Simulation summary

We ran r²SCAN+rVV10 on GaNiSr₂ (R3m) and found that its volume of the conventional unit cell (hexagonal axes) is 376.3 Å³ and its number of atoms in the cell is 12.

When Hf₉Mo₄Ni (P6₃/mmc) is calculated with DFT-r2SCAN, the volume of the conventional unit cell is 547.1 Å³, the number of atoms in the cell is 28 and the volume per atom is 19.54 Å³.

We ran DFT-PBEsol on CdO₄Zn₃ (Cm) and found that its volume of the conventional unit cell is 204.7 Å³ and its number of formula units Z is 2.

When Xe (Fmmm) is calculated with r²SCAN+D4+SOC, the volume of the conventional unit cell is 555.1 Å³ and the number of atoms in the cell is 8.

When delafossite copper scandium oxide (R3̄m) is calculated with BLYP, the volume of the conventional unit cell (hexagonal axes) is 161.9 Å³ and the number of formula units Z is 3.

We ran r²SCAN+rVV10 on BiCoLa₂Y (P4/mmm) and found that its volume of the conventional unit cell is 141.7 Å³ and its number of atoms in the cell is 5.

We ran DFT-PBEsol on C₄CdN₄S₄Zn (I4̄) and found that its volume of the conventional unit cell is 569.2 Å³ and its number of formula units Z is 2.

When FeMnO₁₂P₃Ti (R3c) is calculated with r²SCAN+U, the volume of the conventional unit cell (hexagonal axes, 108 atoms) is 1334 Å³.